DFT results

delafossite CuScO2 in R-3m was studied in GGA-PBE, where its magnetic moment equals 0.00 μB per formula unit.

Within r²SCAN, AgV2O4 in Pmma (remark: another spin order may be lower) is found to have a total spin moment of 3.00 μB per formula unit.

CoZn in P4/mmm was studied in r²SCAN (remark: doubtful: it relaxed to a cell whose proportions differ from the given one's by over 8%; other calculations of this phase find no net moment), where its net magnetic moment equals 1.62 μB/formula unit.

Within r2SCANh, TiTa2W3RuOs2Sn in P4/nmm is found to have a magnetic moment of 0.00 μB/formula unit.

Within r²SCAN, OsGd2NaO6 in P2_1/c is found to have a total magnetic moment of 0.00 μB/formula unit.

Within GGA-PBEsol, NiMn2PdPt2Ru2 in C2/m (remark: another spin order may be lower) is found to have a net moment of 5.68 μB/formula unit.

WCuSrBaO6 in I-4 was studied in GGA-PBE (remark: another spin order may be lower), where its net moment per formula unit equals 0.92 μB.

Within r2SCAN+rVV10, InMgBr3 in Pnma is found to have a net magnetic moment of 0.00 μB/formula unit.

Within r²SCAN, CuRbCl2 in Pa-3 is found to have a net magnetic moment of 0.00 μB per formula unit.

Within r2SCAN+U, KBaCrF6 in P3m1 (remark: the magnetic order is undecided) is found to have a magnetic moment per formula unit of 3.00 μB.

Within GGA-PBE, LuScMn2O6 in P-3m1 (remark: another spin order may be lower) is found to have a net moment of 7.92 μB/formula unit.

Within r²SCAN, 6H-Ir2YBa3O9 is found to have a net moment of 0.92 μB/formula unit.

Mn3BiLi4O8 in R-3m was studied in r²SCAN (remark: another spin order may be lower), where its total magnetic moment equals 13.22 μB per formula unit.

La2MnH6 in Fm-3m was studied in r²SCAN, where its total magnetization per formula unit equals 0.58 μ_B.

potassium ferrite in Ima2 was studied in r2SCAN+U, where its total spin moment equals 0.00 μB per formula unit.

Li2MgSc4Si8O24 in C2/m was studied in r²SCAN, where its total magnetic moment per formula unit equals 0.00 μB.